Computed values

According to MACE-MPA-0 (machine-learned potential), LaCoSnN (P4/nmm, no. 129) has a unit cell volume (Z = 2) of 144.8 Å³.